r²SCAN shifted to the HSE06 gap gives NaNpS2 (space group I41/amd) a refractive index at 589 nm (across c) of 2.13 and a refractive index at 589 nm (along c) of 2.89.